When hcp cadmium in P6₃/mmc is calculated with PBEsol (remark: doubtful: the k-mesh, or the interpolation on it, may be too coarse), the resistivity at 300 K is 8.2 μΩ cm. Measurements on it find a resistivity of 6.8 μΩ cm (298 K).
When RbC₂N₃ in R3 (treated as non-magnetic) is calculated with r²SCAN, the density is 2.95 g/cm³ and the cohesive energy is 5.26 eV/atom.
We ran PBEsol with the coupling to phonons on YTh in P4/mmm and found that its Sommerfeld coefficient γ is 10.18 mJ/(mol K²).
When Li in Fm-3m (+1.2% biaxial strain in the (110) plane) is calculated with PBEsol, the density is 0.564 g/cm³, the mean distance to the nearest neighbour is 3.016 Å, the shortest distance from Li to its first shell of neighbours is 3.016 Å, the longest distance from Li to its first shell of neighbours is 3.095 Å and the strain normal to the (110) plane is -1.385 %. In experiments on unstrained Li (ccp, Fm-3m), the density is 0.5445 g/cm³ (78 K).
We ran PW91 on LiScS₂ in R3̄m (+1.5% axial strain in the [11̄00] direction) and found that its calculated smallest direct gap is 2.327 eV.
We ran r²SCAN+rVV10 on Hf₃Pt₃Sb₄ in I4̄3d and found that its magnetic moment is 0.00 μB/atom.
When KNa3(SO4)2 in P-3 is calculated with r²SCAN, the calculated band gap is 6.26 eV.
When CdHgSe2 in P-4m2 (at 3 GPa) is calculated with B3LYP, the calculated smallest direct gap is 1.124 eV.
When MgZnHf₂O₆ in Pmc2₁ is calculated with PBE, the density is 7.866 g/cm³, the mean distance to the nearest neighbour is 2.045 Å, the lattice constant a is 7.876 Å, the lattice constant b is 5.346 Å, the lattice constant c is 5.442 Å and the mean distance from the Hf site to its 6 nearest neighbours is 2.094 Å.
When PtBe₅ in F4̄3m is calculated with LDA, the depth of absorption at 30.4 nm by TDDFT is 25.6 nm, the depth of absorption at 58.4 nm by TDDFT is 9.7 nm, the reflectance at 30.4 nm by TDDFT is 0.62 % and the reflectance at 58.4 nm by TDDFT is 25.4 %.
We ran r²SCAN on hexagonal Laves phase GdOs₂ and found that its shear modulus is 47.7 GPa and its Young's modulus is 133 GPa.
When barium tantalum oxynitride in Cc is calculated with r²SCAN, the magnetic moment is 0.00 μB/atom.
When lithium calcium silicate in Cm is calculated with DD-r²SCANH, the excess of the least direct gap over the band gap by DD-r2SCANH is 0.10 eV.
We ran r²SCAN+rVV10 on Sr₅Cu₆ThO₁₂ in C2/m and found that its volume is 13.1 Å³/atom.
We ran PBE+D3(BJ) on magnesium oxide (+2% (111) biaxial strain, out-of-plane dimension fixed) and found that its energy relative to the unstrained cell is 9.166 meV/atom and its mean in-plane stress, positive in tension is 7.601 GPa.
When KNa₂H₃ in P3̄m1 is calculated with rev-vdW-DF2, the density is 1.48 g/cm³ and the energy above competing phases is 29 meV/atom.
When TlCaP3O9 in P-6c2 is calculated with r²SCAN, the calculated band gap is 4.79 eV.
When Mo3Ni in Pm-3m is calculated with PET-OMat-S (machine-learned potential), the lowest optical phonon at the zone centre (negative if imaginary) is 164.8 cm⁻¹.
When CoVO₃ in Cc is calculated with r²SCAN+U, the largest atomic moment is 2.53 μB, the magnetisation is 0.00 T and the lead of parallel spins over the best other order is -12 meV per magnetic atom.
We ran PBE on CaAl₂Si₂ in P3̄m1 and found that its calculated band gap is 0.00 eV. Experimentally, it has a band gap of 0 eV (CaAl2Si2 type, a metal, no gap).
When La₂Ni₂GaGe₃ in Amm2 is calculated with LDA, the formation energy is -0.80 eV/atom.
When pilsenite (Bi4Te3) in R-3m is calculated with r²SCAN+D4, the density is 8.03 g/cm³, the energy above competing phases is 15 meV/atom and the states at Fermi level is 0.01 per eV per atom. As measured, it has a density of 8.45 g/cm³ (pilsenite).
When Na5Fe3O8 in C2/m is calculated with r²SCAN+U, the density is 4.01 g/cm³.
When Ce₂RhPt₄Si₃ in Ibam is calculated with r²SCAN, the density is 11.50 g/cm³, the energy above competing phases is 6 meV/atom, the cohesive energy is 6.16 eV/atom and the states at Fermi level is 0.60 per eV per atom.